Compound & Space group & System & Functional & Remark & Result \\
\hline
trigonal Ba$_{21}$Al$_{40}$ & P31m & neutral missing barium atom (v$_\text{Ba}$), site 3c at 0.33 0 0.32, Ba-rich & DFT (r2SCAN) & - & unrelaxed formation energy 2.08 eV \\
orthorhombic Li$_{2}$CdSiSe$_{2}$Te$_{2}$ & Fmm2 & - & DFT (PBEsol) & without LO-TO splitting & highest zone-center phonon 404 cm-1 \\
Zr4Ni2N & Fd-3m & - & hybrid DFT (HSE06) & - & theoretical band gap 0.00 eV \\
orthorhombic Sr$_{3}$CaO$_{4}$ & Cmmm & at 300 K & DFT (r2SCAN) & - & cubic forces at classical thermal displacements percent of harmonic 15; four phonon percent of heat carrying phonons scattering 10; tunnelling percent of conductivity 5 \\
orthorhombic Li$_{5}$AlO$_{4}$ & Pbca & fluorine substituting for oxygen (F$_\text{O}$), site 8c at 0.23 0.24 0.75 & r2SCAN with HSE06 band edges & - & zero phonon line (hole capture at charge 0) 5.65 eV; relaxation energy (hole capture at charge 0) 2.19 eV; mean phonon energy (hole capture at charge 0) 55 meV; lower bound on the Huang Rhys factor (hole capture at charge 0) 39.6; classical barrier to nonradiative capture (hole capture at charge 0) 1.36 eV; emission peak if radiative (hole capture at charge 0) 3.45 eV \\
rhombohedral LiSrB$_{9}$O$_{15}$ & R3c & - & DFT (r2SCAN) & - & hole mass (in the ab plane) 19 m_e; hole mass (along c) 11 m_e \\
trigonal NaBiVCl$_{6}$ & P$\bar{3}$1c & - & r2SCAN+U+rVV10 & - & site moments (V) 2.50 μB \\
triclinic Ti$_{2}$O(PO$_{4}$)$_{2}$ & P$\bar{1}$ & n-type conduction & HSE06+SOC & The electrons are so heavy that they may hop rather than move in bands, which the calculation assumes & Seebeck coefficient at 600 K (doping 1e+18 per cm³) -850 μV/K; Seebeck coefficient at 600 K (doping 1e+19 per cm³) -651 μV/K; Seebeck coefficient at 600 K (doping 1e+20 per cm³) -453 μV/K; Seebeck coefficient at 600 K (doping 1e+21 per cm³) -259 μV/K \\
orthorhombic K$_{2}$SiAs$_{2}$ & Ibam & - & r2SCAN+SOC & - & undoped Seebeck coefficient with scattering by density of states (900 K) -162 μV/K \\
C36 Laves phase ScFe$_{2}$ & - & - & DFT (r2SCAN) & - & log moment slope with log volume 0.91; hydrostatic bulk modulus 114 GPa \\
tetragonal Cs$_{2}$IrBrCl$_{5}$ & I4mm & - & r2SCAN+rVV10 & - & hole mass (in the ab plane) 4.2 m_e; hole mass (along c) 5.5 m_e \\
1:2 ordered perovskite Ba$_{3}$MgTa$_{2}$O$_{9}$ & - & - & mBJ & - & electron effective mass 0.85 m_e \\